Simulation summary

[HSE06 with spin–orbit coupling] InAs/AlGaSb (Al fraction 0.25) heterostructure on a (001) In0.125Ga0.875Sb substrate: ΔEc (Al0.25Ga0.75Sb relative to InAs) = 1.036 eV, ΔEv (InAs relative to Al0.25Ga0.75Sb) = -0.428 eV, calculated energy gap of InAs = 0.182 eV, calculated energy gap of Al0.25Ga0.75Sb = 0.791 eV
[HSE06 with spin–orbit coupling] MgS/Zn0.3125Cd0.6875S0.9375Se0.0625 heterostructure on a (001) GaAs substrate: ΔEc (Zn0.3125Cd0.6875S0.9375Se0.0625 relative to MgS) = -1.21 eV, ΔEv (MgS relative to Zn0.3125Cd0.6875S0.9375Se0.0625) = -1.07 eV, calculated energy gap of MgS = 4.53 eV, calculated energy gap of Zn0.3125Cd0.6875S0.9375Se0.0625 = 2.26 eV
[HSE06 with spin–orbit coupling] In0.875Ga0.125As0.5P0.5/In0.875Al0.125As0.375P0.625 heterostructure on a (110) GaAs0.5625Sb0.4375 substrate: ΔEc (In0.875Al0.125As0.375P0.625 relative to In0.875Ga0.125As0.5P0.5) = 0.202 eV, ΔEv (In0.875Ga0.125As0.5P0.5 relative to In0.875Al0.125As0.375P0.625) = 0.140 eV, calculated energy gap of In0.875Ga0.125As0.5P0.5 = 0.903 eV, calculated energy gap of In0.875Al0.125As0.375P0.625 = 1.244 eV
[HSE06 with spin–orbit coupling] Si/SiGe (Ge fraction 0.75) heterostructure on a (110) Ge substrate: ΔEc (Si0.25Ge0.75 relative to Si) = 0.415 eV, ΔEv (Si relative to Si0.25Ge0.75) = -0.409 eV, calculated energy gap of Si = 0.845 eV, calculated energy gap of Si0.25Ge0.75 = 0.850 eV
[HSE06 with spin–orbit coupling] InP/In0.75Ga0.25As0.5P0.5 heterostructure on a (001) AlP0.4375Sb0.5625 substrate: ΔEc (In0.75Ga0.25As0.5P0.5 relative to InP) = -0.177 eV, ΔEv (InP relative to In0.75Ga0.25As0.5P0.5) = -0.234 eV, calculated energy gap of InP = 1.392 eV, calculated energy gap of In0.75Ga0.25As0.5P0.5 = 0.981 eV
[HSE06 with spin–orbit coupling] InP/Hg0.25Cd0.75S0.8125Te0.1875 heterostructure on a (110) InP substrate (remark: this method failed a lab check: barrier for electrons): ΔEc (Hg0.25Cd0.75S0.8125Te0.1875 relative to InP) = -0.383 eV
[HSE06 with spin–orbit coupling] AlGaP (Al fraction 0.5625)/GaP heterostructure on a (001) GaP substrate: ΔEc (GaP relative to Al0.5625Ga0.4375P) = 0.337 eV, ΔEv (Al0.5625Ga0.4375P relative to GaP) = -0.330 eV, calculated energy gap of Al0.5625Ga0.4375P = 2.211 eV, calculated energy gap of GaP = 2.218 eV
[HSE06 with spin–orbit coupling] AlGaN (Al fraction 0.1875)/In0.125Al0.375Ga0.5N heterostructure on a (0001) Al0.1875Ga0.8125N substrate: ΔEc (In0.125Al0.375Ga0.5N relative to Al0.1875Ga0.8125N) = -0.176 eV, calculated energy gap of Al0.1875Ga0.8125N = 3.60 eV
[HSE06 with spin–orbit coupling] Al0.75Ga0.25As0.25Sb0.75/InAs on InAs(001): ΔEc (InAs relative to Al0.75Ga0.25As0.25Sb0.75) = -1.256 eV, ΔEv (Al0.75Ga0.25As0.25Sb0.75 relative to InAs) = 0.198 eV, calculated energy gap of Al0.75Ga0.25As0.25Sb0.75 = 1.358 eV, calculated energy gap of InAs = 0.300 eV
[a dielectric-dependent hybrid with spin–orbit coupling] CaHfO3/BiAl0.5Y0.5O3 heterostructure on a (001) CaHfO3 substrate (remark: this method failed a lab check: barrier for electrons): ΔEc (BiAl0.5Y0.5O3 relative to CaHfO3) = -2.129 eV
[HSE06 with spin–orbit coupling] In0.8125Ga0.1875As0.375P0.625/In0.6875Ga0.3125As0.5625P0.4375 heterostructure on a (001) InP substrate: ΔEc (In0.6875Ga0.3125As0.5625P0.4375 relative to In0.8125Ga0.1875As0.375P0.625) = -0.075 eV, ΔEv (In0.8125Ga0.1875As0.375P0.625 relative to In0.6875Ga0.3125As0.5625P0.4375) = -0.096 eV, calculated energy gap of In0.8125Ga0.1875As0.375P0.625 = 1.055 eV, calculated energy gap of In0.6875Ga0.3125As0.5625P0.4375 = 0.884 eV
[a dielectric-dependent hybrid with spin–orbit coupling] AgNbO3/SrTiO3 heterostructure on a (001) SrTiO3 substrate (remark: this method failed a lab check: barrier for electrons): ΔEc (SrTiO3 relative to AgNbO3) = 0.667 eV